Crystal, Space group, Case, Functional, Result
Pd5ZnSe, P4/mmm, -, HSE06 with spin–orbit coupling, undoped Seebeck coefficient (300 K) 12 μV/K; undoped Seebeck coefficient (600 K) 24 μV/K; undoped Seebeck coefficient (900 K) 34 μV/K
ordered Ge0.6Sn0.4Se0.2Te0.8, Imm2, "ε_biax = +3% in the (001) plane, all other strains zero", DFT-PBEsol, "energy relative to the unstrained cell 17.06 meV/atom; mean in-plane stress, positive in tension 3.224 GPa"
MoF4, P1, -, r2SCAN+U+rVV10, isochoric specific heat at 298 K 0.578 J/(g K)
O5 P1 Sb1, C2/c, -, DFT-PBEsol, bulk modulus 90 GPa
ordered Ba0.5Ca0.5Ga2, Immm, -, DFT-r2SCAN, computed band gap 0.00 eV
Ag1 O7 Sc1 V2, C2, -, r2SCAN shifted to the HSE06 gap, onset of direct absorption at 1 per μm 3.54 eV; computed onset above band gap 0.23 eV; onset of direct absorption at 10 per μm 3.62 eV; direct absorption at 589 nm 0.00 per μm; efficiency of an ideal solar cell 0.5 μm thick by direct absorption 1.0 %
Mn1 Pd9 Ta2, P4/mmm, -, DFT-PBEsol, lowest optical phonon at the zone centre (negative if imaginary) 72.92 cm⁻¹
Hf1 Mg4, I4/mmm, -, DFT-r2SCAN, interband ε2 (3 eV) 7.5; interband ε2 (5 eV) 2.3
C12H12Br3N2Sb, P-1, -, r2SCAN+rVV10, "electrons per atom (filled shells, N 2p) 3.5; band centre from the valence band top (filled shells, N 2p) -5.25 eV; electrons per atom (filled shells, H 1s) 0.7; band centre from the valence band top (filled shells, H 1s) -6.06 eV; electrons per atom (filled shells, C 2p) 2.8; band centre from the valence band top (filled shells, C 2p) -5.32 eV"
AlVO4, Pnc2, -, DFT-r2SCAN, bulk over shear modulus 2.22; longitudinal sound speed 8.97 km/s; transverse sound speed 4.76 km/s; mean sound speed 5.32 km/s; Debye temperature 756 K; minimum lattice thermal conductivity 2.3 W/(m K)
La3CuAl2O9, P-3m1, -, DFT-r2SCAN, elastic constant (C11) 380 GPa; elastic constant (C12) 119 GPa; elastic constant (C13) 111 GPa; elastic constant (C33) 387 GPa; elastic constant (C44) 123 GPa; elastic constant (C14) 10.1 GPa
Ba1 Cu1 Ge1 Ni1, R3m, -, DFT-r2SCAN, resistivity times mean free path along worst axis 85.5 ×10⁻¹⁶ Ω m²
Hf1 Se4 Te1, C2/m, -, r2SCAN+D3(BJ), mean spacing of the layers 6.146 Å
Au1 Ga1 Mg6, I4/mmm, -, DFT-PBEsol, bulk modulus 48 GPa
Ba2 I6 Mn1, P21/c, -, r2SCAN+U+rVV10, mean Bader charge (Ba) 1.52 e; mean Bader charge (Mn) 1.21 e; mean Bader charge (I) -0.71 e
Ge1 O5 Y2, P21/c, -, DFT-r2SCAN, "rms displacement at 298 K (O, a) 0.089 Å; rms displacement at 298 K (O, b) 0.078 Å; rms displacement at 298 K (O, c) 0.089 Å"